At the MACE-MPA-0 (machine-learned potential) level, BiAs3Se2Te4 in Imm2 shows a conventional cell volume (Z = 2) of 554.6 Å³.
According to DFT (LDA), H4K2Pt in I4/mmm has a conventional cell volume (14 atoms) of 232.0 Å³ and a volume per atom of 16.57 Å³.
According to DFT-PBEsol, CaAgSb in F-43m has a conventional cell volume (Z = 4) of 303.1 Å³.
According to DFT-r2SCAN, BaAg2AlS4 in I222 has a conventional cell volume (Z = 2) of 366.7 Å³.